First-principles data

Al2In3P2As3 in #44 was studied in MS0, where its unit cell volume equals 504.0 Å³, its number of formula units Z equals 2 and its volume per atom equals 25.20 Å³.
CuCsI3 in #194 was studied in GGA-PBE, where its unit cell volume (Z = 2) equals 387.2 Å³.
Within PET-OMat-S (machine-learned potential), Cu2Co2PAs in P4mm is found to have a unit cell volume of 73.78 Å³ and a number of formula units Z of 1.
Within r²SCAN, AlSbO4 in P2/c is found to have a unit cell volume (Z = 2) of 119.9 Å³.
CdCa3F8 in #221 was studied in DFT-LDA, where its unit cell volume (Z = 1) equals 150.3 Å³.
LaAg in #221 was studied in GGA-PBEsol, where its unit cell volume equals 52.82 Å³ and its number of atoms in the cell equals 2.
Within GGA-PBE, Ge2TeSe in #6 is found to have a unit cell volume (4 atoms) of 104.9 Å³ and a volume per atom of 26.21 Å³.
Within GGA-PBEsol, Ta2Co3NiSi4 in C222 is found to have a unit cell volume of 248.9 Å³, a number of formula units Z of 2 and a volume per atom of 12.44 Å³.